crystal	symmetry	functional	result
Pb4CdSe5	I4/m	LDA	conventional cell volume 522.1 Å³; number of atoms in the cell 20
InGa5P6	#8	PBEsol	conventional cell volume (Z = 2) 502.0 Å³
Cu7SnBi	#129	r2SCAN	conventional cell volume 279.0 Å³; number of atoms in the cell 18
Ca2AgInSe4	I-42m	r2SCAN	conventional cell volume (16 atoms) 508.0 Å³; volume per atom 31.75 Å³
CsRbAgSb	Ama2	PBEsol	conventional cell volume (Z = 4) 615.7 Å³; volume per atom 38.48 Å³
Ca4BiSe2Cl	#139	HSE06	conventional cell volume (16 atoms) 452.9 Å³
cuprite-type gold(I) oxide	-	r2SCAN	conventional cell volume (Z = 2) 106.0 Å³
CaMnCo10	#191	PBE	conventional cell volume (12 atoms) 159.3 Å³
Zr5Sn3B	#193	r2SCAN	conventional cell volume 369.2 Å³; number of atoms in the cell 18
RuCo5	#189	PET-OMat-S (machine-learned potential)	conventional cell volume (Z = 1) 67.34 Å³
W2Cr	#164	MACE-MPA-0 (machine-learned potential)	conventional cell volume 45.22 Å³; number of atoms in the cell 3
AgZnIn	#156	HSE06	conventional cell volume (3 atoms) 58.71 Å³; volume per atom 19.57 Å³
KNO3	R3m	PBE	conventional cell volume (hexagonal axes) 251.1 Å³; number of atoms in the cell 15
Pm7Mn9O28	#8	r²SCAN+U	conventional cell volume 1012 Å³; number of atoms in the cell 88; volume per atom 11.50 Å³
Co3TiS5	C2/m	r²SCAN+rVV10	conventional cell volume (Z = 16) 2170 Å³
MgCdSn2O6	#38	HSE06	conventional cell volume 228.8 Å³; number of formula units Z 2
CuFe2TaO6	#146	r2SCAN	conventional cell volume (hexagonal axes) 321.6 Å³; number of atoms in the cell 30
Y2ZnGa	#38	HSE12	conventional cell volume 190.6 Å³; number of atoms in the cell 8
Pt3Ni	#166	PBEsol	conventional cell volume (hexagonal axes, Z = 3) 168.7 Å³
Co3Cu	#65	EAM (force field)	conventional cell volume (8 atoms) 90.34 Å³
CsRb3AuI3	#221	r²SCAN+rVV10	conventional cell volume (8 atoms) 395.9 Å³
MgMn5O7F	#160	r²SCAN+U	conventional cell volume (hexagonal axes, Z = 3) 480.5 Å³
CoNiP2	#51	PET-OMat-S (machine-learned potential)	conventional cell volume 97.66 Å³; number of atoms in the cell 8
Cu4Al3GaTe8	#5	r2SCAN	conventional cell volume 876.3 Å³; number of formula units Z 2; volume per atom 27.38 Å³